Simulation summary

orthorhombic DyScRu₄Si₂C₂ [Amm2] / DFT (r2SCAN) / volume of the conventional unit cell: 290.2 Å³ / number of formula units Z: 2
triclinic HfZrSn₂Se₈ [P1̄] / r²SCAN+D3(BJ) / volume of the conventional unit cell: 316.3 Å³ / number of formula units Z: 1 / volume per atom: 26.36 Å³
BaCe(CO3)2F [R-3m] / r²SCAN+U / volume of the conventional unit cell (hexagonal axes, 66 atoms): 852.1 Å³ / volume per atom: 12.91 Å³
WSiC2 [P63mc] / PET-OMat-S (machine-learned potential) / volume of the conventional unit cell: 93.75 Å³ / number of atoms in the cell: 8
rutile SnO2 [P42/mnm] / MACE-MPA-0 (machine-learned potential) / volume of the conventional unit cell: 75.20 Å³ / number of formula units Z: 2
trigonal ZnHfN [P3m1] / DFT (r2SCAN) / volume of the conventional unit cell: 1039 Å³ / number of atoms in the cell: 78
Al2SbP [Ima2] / MACE-MPA-0 (machine-learned potential) / volume of the conventional unit cell: 791.4 Å³ / number of formula units Z: 8 / volume per atom: 24.73 Å³
PbAl2HfO6 [Imm2] / DFT (LDA) / volume of the conventional unit cell: 204.0 Å³ / number of atoms in the cell: 20 / volume per atom: 10.20 Å³